First-principles data

formula; space group; functional; result
LaSSe; P21/c; r²SCAN; "unit cell volume 295.7 Å³; number of formula units Z 4; volume per atom 24.64 Å³"
Cl2HSc; P63/mmc; r2SCAN+rVV10; "volume of the unit cell 133.9 Å³; number of atoms in the cell 8; volume per atom 16.74 Å³"
Al3GaN4; I-42m; r²SCAN; "cell volume V 170.6 Å³; number of formula units Z 2; volume per atom 10.66 Å³"
Bi2PbRh3; P6/mmm; r²SCAN; cell volume V (6 atoms) 128.7 Å³
GaIr3; Cmmm; r²SCAN; unit cell volume (8 atoms) 113.3 Å³
Li2NaRh3S6; R-3; r²SCAN; "volume of the conventional unit cell (hexagonal axes, Z = 3) 595.4 Å³; volume per atom 16.54 Å³"
Mg2Si; Fm-3m; PBEsol; "conventional cell volume 253.0 Å³; number of formula units Z 4"
Rb; Im-3m; MACE-MPA-0 (machine-learned potential); unit cell volume (2 atoms) 176.8 Å³
BiO4P; P21/m; r²SCAN; conventional cell volume (Z = 2) 163.0 Å³
AlAs2In4NSb2; Cm; PET-OMat-S (machine-learned potential); "unit cell volume 535.6 Å³; number of atoms in the cell 20; volume per atom 26.78 Å³"
Sb2Te3; P-3c1; r2SCAN+rVV10; "cell volume V (70 atoms) 2395 Å³; volume per atom 34.21 Å³"
O4RhV; P21; r2SCANh; "volume of the conventional unit cell 120.8 Å³; number of atoms in the cell 12"